Formula  Symmetry  Method  Single-crystal elastic constant C11 [GPa]  Single-crystal elastic constant C12 [GPa]  Single-crystal elastic constant C13 [GPa]  Single-crystal elastic constant C33 [GPa]  Single-crystal elastic constant C44 [GPa]  Single-crystal elastic constant C66 [GPa]
Ta₂OsB₂  P4/mnc, No. 128  r2SCAN  595  157  238  450  200  193